{"formula": "Fr2ZrH6", "sg": "P-3m1", "xc": "PBEsol", "volume of the conventional unit cell [Å³]": 174.9, "number of formula units Z": 1}
{"formula": "MnP-type FeP", "xc": "SevenNet-0 (machine-learned potential)", "remark": "doubtful: it relaxed to a cell whose proportions differ from the given one's by over 8%", "unit cell volume (8 atoms) [Å³]": 91.00}
{"formula": "Ba2CaWO6", "sg": "C2/m", "xc": "PET-OMat-S (machine-learned potential)", "volume of the conventional unit cell [Å³]": 309.1, "number of formula units Z": 2}
{"formula": "MoCoNiSi3", "sg": "Pm", "xc": "MACE-MPA-0 (machine-learned potential)", "unit cell volume (Z = 2) [Å³]": 165.6, "volume per atom [Å³]": 13.80}
{"formula": "Zr3TaS8", "sg": "P2/m", "xc": "PBE+D3(BJ)", "unit cell volume [Å³]": 248.7, "number of formula units Z": 1}
{"formula": "ZrNbSn", "sg": "P63/mmc", "xc": "r2SCAN", "cell volume V (6 atoms) [Å³]": 123.1}
{"formula": "C49 TiSi2", "xc": "SevenNet-0 (machine-learned potential)", "volume of the conventional unit cell (Z = 4) [Å³]": 172.2}
{"formula": "CsKMgSe2", "sg": "P-4m2", "xc": "PBEsol", "unit cell volume (5 atoms) [Å³]": 167.3}